## AuNbHf (P4/nmm), (100)-oriented surface, 8.5 Å thick layer
PBEsol+DMFT results
Sommerfeld coefficient γ: 7.989 mJ/(mol K²)

## Hf2Ir2Co2ZnIn (P-4m2)
PBEsol+DMFT results
Sommerfeld coefficient γ: 30.504 mJ/(mol K²)

## NiCoSi$_{2}$ (Pmc2$_{1}$)
PBEsol+DMFT results
Sommerfeld coefficient γ: 3.808 mJ/(mol K²)

## V$_{2}$ZrC$_{2}$ (R$\bar{3}$m)
PBEsol+DMFT results
Sommerfeld coefficient γ: 6.040 mJ/(mol K²)

## PdIrSr$_{2}$N$_{2}$ (Pmmm)
PBEsol+DMFT results
Sommerfeld coefficient γ: 7.830 mJ/(mol K²)

## Cu$_{4}$PtCo (P$\bar{3}$m1), (10$\bar{1}$0)-oriented surface, 4.5 Å thick layer
PBEsol+DMFT results
Sommerfeld coefficient γ: 72.78 mJ/(mol K²)

## MnAl2 (P4/mmm)
PBEsol+DMFT results
Sommerfeld coefficient γ: 21.450 mJ/(mol K²)

## Al$_{4}$CoAg$_{5}$ (P4/mmm), with the lattice vectors of Ir$_{5}$CoAl$_{4}$
PBEsol+DMFT results
Sommerfeld coefficient γ: 17.60 mJ/(mol K²)

## IrCo5Ag2 (Amm2), +1% uniaxial strain along [001]
PBEsol+DMFT results
Sommerfeld coefficient γ: 280.72 mJ/(mol K²)

## CoAsS (Pmn2$_{1}$), (010)-oriented surface, 9.1 Å thick layer
PBEsol+DMFT results
Sommerfeld coefficient γ: 3.675 mJ/(mol K²)

## TaNi6As (P4/mmm)
PBEsol+DMFT results
Sommerfeld coefficient γ: 21.352 mJ/(mol K²)

## Co$_{2}$PdGe$_{2}$ (P4/mbm), (100)-oriented surface, 10.2 Å thick layer
PBEsol+DMFT results
Sommerfeld coefficient γ: 22.130 mJ/(mol K²)

## Ru$_{2}$TaMg (P4/mmm)
PBEsol+DMFT results
Sommerfeld coefficient γ: 5.000 mJ/(mol K²)

## Mn$_{2}$B (I4/mcm), at 8 GPa
PBEsol+DMFT results
Sommerfeld coefficient γ: 6.987 mJ/(mol K²)
experiment: Mn2B (phase not stated) at ambient pressure: Sommerfeld coefficient = 13.761 mJ/(mol K²)

## Ta3MoN2 (P3m1)
PBEsol+DMFT results
Sommerfeld coefficient γ: 7.794 mJ/(mol K²)

## Ti$_{2}$FeSi$_{2}$ (P4/mbm), with the lattice vectors of FeTi$_{2}$Ge$_{2}$
PBEsol+DMFT results
Sommerfeld coefficient γ: 27.010 mJ/(mol K²)